Simulation summary

[r²SCAN] MgAg2Sn (P4/mmm): ε_1 at 633 nm = -1.6, optical dielectric constant (imaginary part, 633 nm) = 31
[r2SCAN+D3(BJ)] CCl3F3Sn (C2/m): E_form = -1.38 eV per atom
[r2SCAN+rVV10 with HSE06 band edges] CdSe (P6_3mc), Se_i: number of unpaired spins in charge state +2 = 0.00, number of unpaired spins in charge state +1 = 1, number of unpaired spins in charge state 0 = 0.00
[r²SCAN] LaCuZnP2 (P3m1), at 600 K: κ-weighted median phonon group velocity for transport along the most conductive direction = 1.9 km s⁻¹, median phonon lifetime (heat-carrying modes, κ_max direction) = 5.0 ps
[r²SCAN] Mn5Sb (Cmmm): magnetic moment per atom = 0.52 Bohr magnetons per atom
[PBEsol+SOC] CoNi2Al (R-3m): mean density of states in a window of roughly ±0.2 eV centred on E_F = 0.992 states/eV per atom, maximum site-projected spin moment = 1.679 μB, maximum magnitude of the site-projected orbital moment = 0.082 μB
[r²SCAN] Ti5TaRh2 (I4/mmm): magnetic moment per atom = 0.00 Bohr magnetons per atom
[r2SCAN+rVV10] Ag2ScSbO5 (I4/mmm): theoretical direct band gap = 0.67 eV
[HSE06] galena (PbS) (Fm-3m), -0.5% uniaxial strain along [110]: lowest zone-centre optic mode frequency (negative when imaginary) = 34.71 cm-1
[PBEsol] Sn3Ge11 (R3m), neutral V_Ge (site 7 of 11), 42-atom cell, Ge-rich: ΔE_f = 0.97 eV
[r2SCAN+rVV10 with HSE06 band edges] fibrous red P (P-1), Si on P's site, site 2i at 0.08 0.42 0.07: number of unpaired spins in charge state +1 = 0.00, number of unpaired spins in charge state 0 = 1, number of unpaired spins in charge state -1 = 0.00
[r²SCAN] Sc4Pt2Ga5 (P2/m): C46 = 5.3 GPa
[r2SCAN+U] BaCr3(BO3)4 (R32) (remark: metallic, and in good metals electrons carry most of the heat): ratio of bulk modulus to shear modulus = 2.31, longitudinal wave speed c_L = 7.82 km s⁻¹, S-wave velocity V_S = 4.10 km s⁻¹, average sound speed v_avg = 4.58 km s⁻¹, θ_D = 629 K, κ_L,min = 1.9 W m⁻¹ K⁻¹
[r2SCAN+rVV10 with HSE06 band edges] MoO3-II, C_O, site 2e at 0.23 0.25 0.45, in equilibrium with the phases into which the crystal would decompose: formation energy at the VBM for charge state +1 = 3.32 eV
[r²SCAN] half-Heusler YNiSb, at 600 K: phonon thermal conductivity (κ_ph) = 4.2 W m⁻¹ K⁻¹, κ_L (isotopically pure) = 4.2 W m⁻¹ K⁻¹, polycrystalline lattice thermal conductivity (100 nm grain size) = 3.5 W m⁻¹ K⁻¹, thermal diffusivity due to phonons = 2.2 mm²/s, isochoric heat capacity per unit volume = 1.94 MJ/(m³ K), C_v-weighted anharmonic phonon linewidth as % of frequency = 1.8
[r2SCAN+U] NiGaF6 (R-3), at 600 K: median MFP of heat-carrying phonons = 9.7 nm, median speed of heat-carrying phonons = 3.4 km s⁻¹, thermal-conductivity-weighted median phonon lifetime = 2.7 ps
[HSE06] Ba2Ca2OSe2F2 (I4/mmm): theoretical band gap = 4.19 eV
[r2SCAN+rVV10] Pnma SrZrO3(001) on F-43m BAs(110): work of separation W_sep = 1.99 J m-2, minimum distance across the interface d_min = 1.45 Å, interfacial dipole energy = -2.40 eV
[r²SCAN] Fe2Pd6Au (C2/m): (ρλ)_max (worst transport axis) = 15.6 ×10⁻¹⁶ Ω m², spin polarisation of the current = 64 %
[r²SCAN] IrCuZn2 (I4/mmm): density of states at the Fermi level = 0.26 per eV per atom
[r²SCAN] Ti6Bi2As (P-62m): bismuth electric field gradient (V_zz) = 11.1 ×10²¹ V/m², (V_xx − V_yy)/V_zz at the Bi site = 0.00, Bi quadrupolar coupling constant C_Q (absolute value) = 114 MHz, max. NQR freq. (Bi) = 18.9 MHz, arsenic electric field gradient (V_zz) = -4.41 ×10²¹ V/m², (V_xx − V_yy)/V_zz at the As site = 0.00
[PBEsol] Cs3Na3P2 (R-3m): theoretical band gap = 0.35 eV
[r2SCAN+rVV10] Fr5Rb3H8 (R-3m): m_e* (DOS) = 0.43 mₑ, conduction band effective density of states N_c at room temperature = 7.2e+18 per cm³, energy separation between the two lowest conduction bands = 0.10 eV, effective hole mass = 0.79 mₑ, effective hole mass for density of states calculations = 1.5 mₑ, valence-band effective DOS at room temperature = 4.6e+19 per cm³
[r2SCAN+rVV10] InGaAsP (R3m): effective mass of holes in the a–b plane = 0.26 mₑ, hole effective mass along c = 1.3 mₑ
[rVV10] C6H16Cu2N2O12 (P-1), at 1 GPa: lowest zone-centre optic mode frequency (negative when imaginary) = 54.57 cm-1
[r²SCAN] Y3Pt (Cmcm): magnetic moment on the platinum atom = 0.06 μB
[r²SCAN] monoclinic Dy2O3 (C2/m): m_e* (DOS) = 1.1 mₑ, conduction band effective density of states N_c at room temperature = 2.9e+19 per cm³, energy separation between the two lowest conduction bands = 0.72 eV
[r²SCAN] K3Cu3P2 (R-3m), at 300 K: phonon thermal conductivity (κ_ph) = 1.2 W m⁻¹ K⁻¹, κ_L (isotopically pure) = 1.2 W m⁻¹ K⁻¹, polycrystalline lattice thermal conductivity (100 nm grain size) = 1.0 W m⁻¹ K⁻¹, thermal diffusivity due to phonons = 0.70 mm²/s, isochoric heat capacity per unit volume = 1.69 MJ/(m³ K), C_v-weighted anharmonic phonon linewidth as % of frequency = 3.7
[HSE06] Zn2P2S6 (R-3): theoretical single-layer band gap = 3.39 eV
[r²SCAN] MoVS3Se, I_S (site 2 of 3) in a sheet, 16.7% I: out-of-plane distance between the outermost atoms = 3.491 Å, doped-site bond distance d_avg, averaged over the 3 nearest neighbours = 2.751 Å, change in the in-plane area per atom = 3.021 %
[r²SCAN] CsBiSeTe (R3m): lowest zone-centre optic mode frequency (negative when imaginary) = 40.01 cm-1, Tr(κ_L)/3 at room temperature = 0.984 W m⁻¹ K⁻¹, 300 K lattice thermal conductivity (LTC) transverse to the c axis = 1.021 W m⁻¹ K⁻¹, lattice thermal conductivity κ_L along c at room temperature = 0.912 W m⁻¹ K⁻¹, isotropic average of the lattice thermal conductivity tensor at room temperature in the absence of isotopic disorder = 0.985 W m⁻¹ K⁻¹
[r²SCAN] Ti6MnGe (P-4m2): maximum atomic magnetic moment μ_max = 3.33 μB, μ_0M = 0.04 T, spin polarization ratio at the Fermi energy (absolute value) = 2 %, E(lowest non-FM order) − E(FM) = -6 meV per magnetic atom